Computed values

ZrAgGe2 in P4/nmm by HSE06 hybrid DFT -> unit cell volume (Z = 2) 143.8 Å³, volume per atom 17.98 Å³
WO3 in P2_1/c, #14 by HSE06 hybrid DFT (remark: doubtful) -> unit cell volume (Z = 4) 220.0 Å³
(H3O)HSO4 in P1, #1 by r2SCANh -> unit cell volume 122.1 Å³, number of atoms in the cell 10
BaBiN3 in Pm-3m, #221 by WC -> unit cell volume (Z = 1) 84.23 Å³, volume per atom 16.85 Å³
KLa2Ga3GeAs4O2 in P2_1/m, #11 by HSE06 hybrid DFT -> unit cell volume 591.5 Å³, number of atoms in the cell 26, volume per atom 22.75 Å³
Zn2SSe in P-4m2 by DFT-LDA -> unit cell volume 82.04 Å³, number of formula units Z 1
MnRuNiGa in F-43m, #216 by DFT (PBEsol) -> unit cell volume (16 atoms) 199.6 Å³
MnOF in P41212 by r2SCAN+U -> unit cell volume (12 atoms) 129.2 Å³
CdSnSeTe in R-3m by DFT (PBEsol) -> unit cell volume (hexagonal axes) 636.5 Å³, number of formula units Z 6
MnAu4Ag in P4/mmm, #123 by DFT (PBEsol) (remark: not the ground state) -> unit cell volume 99.49 Å³, number of formula units Z 1
Zr3Ni4Sn3 in P3m1, #156 by r2SCAN meta-GGA -> unit cell volume 176.4 Å³, number of formula units Z 1
In4Te2SeS in Fmm2, #42 by PET-OMat-S (machine-learned potential) -> unit cell volume (32 atoms) 997.3 Å³
Au2GeSe3 in Imm2 by rev-vdW-DF2 -> unit cell volume 312.6 Å³, number of atoms in the cell 12
LaAlInN3 in P3m1 by DFT (PBEsol) -> unit cell volume 76.72 Å³, number of formula units Z 1
HgZn4Te5 in P3m1 by r2SCAN meta-GGA -> unit cell volume 598.0 Å³, number of formula units Z 2
CdSb in P4/mmm by r2SCAN meta-GGA -> unit cell volume (Z = 2) 111.5 Å³
Nb in I4/mmm, #139 by r2SCAN+rVV10 -> unit cell volume (2 atoms) 36.38 Å³
ZnTiN2 in Cc, #9 by r2SCAN+rVV10 -> unit cell volume (Z = 8) 380.8 Å³
Zr6Cr3Ir2Pt in Cmmm, #65 by PET-OMat-S (machine-learned potential) -> unit cell volume 422.3 Å³, number of formula units Z 2
MgNi4B in P6/mmm, #191 by r2SCAN meta-GGA -> unit cell volume 136.3 Å³, number of atoms in the cell 12
K2NiF4-type Ba2SnO4 by r2SCAN meta-GGA -> unit cell volume (14 atoms) 230.2 Å³
ScCu2GaO4 in P-3m1 by LDA+U -> unit cell volume 91.86 Å³, number of formula units Z 1, volume per atom 11.48 Å³
tetragonal SrTiO3 in I4/mcm, #140 by r2SCAN meta-GGA -> unit cell volume 238.3 Å³, number of formula units Z 4
MoBe2B in R-3m, #166 by DFT (PBE) -> unit cell volume (hexagonal axes, Z = 3) 107.9 Å³, volume per atom 8.990 Å³
CoPt2Ni in P3m1, #156 by DFT (PBEsol) -> unit cell volume (Z = 1) 52.36 Å³
FeIBr5 in C2/c by r2SCAN+U+rVV10 -> unit cell volume (28 atoms) 951.4 Å³, volume per atom 33.98 Å³
HfTi4VN6 in P3m1, #156 by N12 -> unit cell volume (Z = 1) 112.6 Å³
SnSiTe3 in C2/m, #12 by r2SCAN meta-GGA -> unit cell volume 709.8 Å³, number of formula units Z 4, volume per atom 35.49 Å³
Pt4Ag3 in I4/mmm, #139 by EAM (force field) -> unit cell volume (14 atoms) 218.1 Å³, volume per atom 15.58 Å³
ordered Ge0.25Si0.75 in P3m1, #156 by SevenNet-0 (machine-learned potential) -> unit cell volume 85.12 Å³, number of atoms in the cell 4, volume per atom 21.28 Å³
TaFe2As3 in Pmn2_1, #31 by r2SCAN+rVV10 -> unit cell volume (72 atoms) 1092 Å³
Fe2Co2Ni in R3m, #160 by SevenNet-l3i5 (machine-learned potential) -> unit cell volume (hexagonal axes) 168.0 Å³, number of formula units Z 3